[r²SCAN] tetragonal dizirconium silicide (I4/mcm, #140): mean linear thermal expansion (1000 K) = 7.9 ppm/K, mean linear thermal expansion (1300 K) = 8.0 ppm/K
[r²SCAN] FeSi-type cobalt monosilicide: mean linear thermal expansion (100 K) = 3.4 ppm/K, mean linear thermal expansion (200 K) = 7.2 ppm/K, mean linear thermal expansion (300 K) = 8.7 ppm/K, mean linear thermal expansion (400 K) = 9.3 ppm/K, mean linear thermal expansion (500 K) = 9.7 ppm/K, mean linear thermal expansion (700 K) = 10.0 ppm/K [measured: linear thermal expansion coefficient 11.1 10⁻⁶/K (293 to 1073 K)]
[r²SCAN] cubic gadolinium ruthenate (Fd3̄m, #227): mean linear thermal expansion (1000 K) = 9.2 ppm/K, mean linear thermal expansion (1300 K) = 9.3 ppm/K
[r²SCAN] B-tantalum(V) oxide (C2/c, #15): mean linear thermal expansion (100 K) = 0.6 ppm/K, mean linear thermal expansion (200 K) = 2.2 ppm/K, mean linear thermal expansion (300 K) = 3.3 ppm/K, mean linear thermal expansion (400 K) = 3.8 ppm/K, mean linear thermal expansion (500 K) = 4.2 ppm/K, mean linear thermal expansion (700 K) = 4.5 ppm/K [measured: Ta2O5 (phase not stated): linear thermal expansion coefficient 0.55 10⁻⁶/K]